Computed values

Q: What does r2SCAN with HSE06 band edges give for PdSn4 in contact with Ge(110) (remark: this method failed its lab check)?
A: The n-type Schottky barrier height is 0.66 eV and the p-type Schottky barrier height is -0.01 eV.

Task: estimate the r2SCAN+rVV10 result for triclinic C15H17ClCuN2O2 (P-1, No. 2).
Answer: E_hull 193 meV per atom, cohesion energy 4.81 eV/atom and density 1.69 g/cc

Task: estimate the GGA-PBEsol result for Mg4ZnO5 (R-3m) (+0.8% biaxial strain in the (0001) plane).
Answer: wavenumber of the lowest-lying optical phonon at the Brillouin zone centre (negative if imaginary) 111.0 cm^-1, lattice thermal conductivity (κxx + κyy + κzz)/3 at room temperature 11.82 W/m·K, 300 K lattice thermal conductivity (LTC) transverse to the c axis 14.30 W/m·K, c-axis lattice thermal conductivity at room temperature 6.843 W/m·K and direction-averaged lattice contribution to the thermal conductivity at room temperature with every element isotopically pure 12.32 W/m·K

Q: What does r2SCAN meta-GGA give for orthorhombic Mg2Pd2Sn (Immm, No. 71) (remark: doubtful)?
A: The wavenumber of the lowest-lying optical phonon at the Brillouin zone centre (negative if imaginary) is 44.96 cm^-1.